SnVS₃Se in P3m1, trigonal; PBEsol+DMFT; electronic heat capacity coefficient: 20.820 mJ/(mol K²)